First-principles data

crystal	symmetry	functional	result
Au3Ba3P2	#63	r2SCAN+rVV10	bare conduction-electron plasma energy E_p 1.62 eV; minimum Drude plasma frequency over polarization directions 0.73 eV; ħω of the lowest plasmon 10.73 eV; onset of interband transitions 0.38 eV; solar absorptance of an opaque sample 61 %; light transmittance τ_v of a 10 nm layer 30 %
InV4C2S	#187	r²SCAN	ΔH_f -0.66 eV/atom